r²SCAN run on Y6PdCu5 [Cmmm] finished: interband ε_2 at 0.5 eV = 54, interband ε_2 at 0.75 eV = 41, interband ε_2 at 1 eV = 29, interband ε_2 at 1.25 eV = 14, interband ε_2 at 1.5 eV = 6.8, interband ε_2 at 2 eV = 6.2
r²SCAN run on Pd5CuSb (palladium copper antimonide) [P4/mmm] finished: interband ε_2 at 0.5 eV = 38, interband ε_2 at 0.75 eV = 34, interband ε_2 at 1 eV = 33, interband ε_2 at 1.25 eV = 27, interband ε_2 at 1.5 eV = 21, interband ε_2 at 2 eV = 18
r²SCAN run on Sc4AsSe4 [I4/m] finished: interband ε_2 at 3 eV = 6.0, interband ε_2 at 5 eV = 8.2
r²SCAN run on Y3Cu2In9 intermetallic [Immm] finished: interband ε_2 at 0.5 eV = 65, interband ε_2 at 0.75 eV = 52, interband ε_2 at 1 eV = 44, interband ε_2 at 1.25 eV = 36, interband ε_2 at 1.5 eV = 34, interband ε_2 at 2 eV = 25
r²SCAN run on Ca3Pt2Ag intermetallic [P4/mmm] finished: interband ε_2 at 0.5 eV = 17, interband ε_2 at 0.75 eV = 15, interband ε_2 at 1 eV = 20, interband ε_2 at 1.25 eV = 39, interband ε_2 at 1.5 eV = 39, interband ε_2 at 2 eV = 11
r²SCAN run on CaAgGa intermetallic [Pnma] finished: interband ε_2 at 3 eV = 6.4, interband ε_2 at 5 eV = 4.4
r²SCAN run on Ca3Au9Sb2 (calcium gold antimonide) [Immm] finished: interband ε_2 at 3 eV = 7.7, interband ε_2 at 5 eV = 5.7
r²SCAN run on NiCu4Au5 intermetallic [P4/mmm] finished: interband ε_2 at 0.5 eV = 69, interband ε_2 at 0.75 eV = 33, interband ε_2 at 1 eV = 20, interband ε_2 at 1.25 eV = 18, interband ε_2 at 1.5 eV = 13, interband ε_2 at 2 eV = 10
r²SCAN run on Ti4CuGaC2 [P-6m2] finished: interband ε_2 at 3 eV = 15, interband ε_2 at 5 eV = 11
r²SCAN run on Heusler Pd2MnSb [Fm-3m] finished: interband ε_2 at 3 eV = 12, interband ε_2 at 5 eV = 8.5
r²SCAN run on InGa5Al intermetallic [P4/mmm] finished: interband ε_2 at 0.5 eV = 102, interband ε_2 at 0.75 eV = 129, interband ε_2 at 1 eV = 116, interband ε_2 at 1.25 eV = 84, interband ε_2 at 1.5 eV = 52, interband ε_2 at 2 eV = 24
r²SCAN run on Sc2MgAg6 [C2/m] finished: interband ε_2 at 3 eV = 11, interband ε_2 at 5 eV = 5.3
r²SCAN run on Ca5ScAu6 intermetallic [Cmmm] finished: interband ε_2 at 3 eV = 6.4, interband ε_2 at 5 eV = 5.5
r²SCAN run on Ca3Ru4Sn4 intermetallic [I-43m] finished: interband ε_2 at 0.5 eV = 66, interband ε_2 at 0.75 eV = 32, interband ε_2 at 1 eV = 31, interband ε_2 at 1.25 eV = 21, interband ε_2 at 1.5 eV = 16, interband ε_2 at 2 eV = 13
r²SCAN run on LaMg9Al2 intermetallic [I41/amd] finished: interband ε_2 at 3 eV = 10, interband ε_2 at 5 eV = 1.8
r²SCAN run on V2CrFe intermetallic [Fm-3m] finished: interband ε_2 at 0.5 eV = 61, interband ε_2 at 0.75 eV = 49, interband ε_2 at 1 eV = 47, interband ε_2 at 1.25 eV = 31, interband ε_2 at 1.5 eV = 27, interband ε_2 at 2 eV = 25
r²SCAN run on LaRh6In5 intermetallic [Cmmm] finished: interband ε_2 at 3 eV = 13, interband ε_2 at 5 eV = 9.7
r2SCAN+rVV10 run on LiAg5Br8 (lithium silver bromide) [I-4] finished: interband ε_2 at 3 eV = 0.38, interband ε_2 at 5 eV = 3.4
r²SCAN run on Mg3Ag2Zn2Ga4 intermetallic [P-3m1] finished: interband ε_2 at 3 eV = 14, interband ε_2 at 5 eV = 2.9
r²SCAN run on VSi2 (vanadium silicide) [I4/mmm] finished: interband ε_2 at 0.5 eV = 15, interband ε_2 at 0.75 eV = 21, interband ε_2 at 1 eV = 23, interband ε_2 at 1.25 eV = 16, interband ε_2 at 1.5 eV = 11, interband ε_2 at 2 eV = 8.4
r²SCAN run on Sc4RuIr2 intermetallic [R-3m] finished: interband ε_2 at 3 eV = 15, interband ε_2 at 5 eV = 13
r²SCAN run on Ta6NbIr [Cmmm] finished: interband ε_2 at 3 eV = 15, interband ε_2 at 5 eV = 15
r²SCAN run on MgRh3Sn2 intermetallic [Cmmm] finished: interband ε_2 at 0.5 eV = 46, interband ε_2 at 0.75 eV = 23, interband ε_2 at 1 eV = 20, interband ε_2 at 1.25 eV = 19, interband ε_2 at 1.5 eV = 16, interband ε_2 at 2 eV = 14
r2SCAN+rVV10 run on SrLa4As5 (strontium lanthanum arsenide) [Immm] finished: interband ε_2 at 3 eV = 5.8, interband ε_2 at 5 eV = 6.9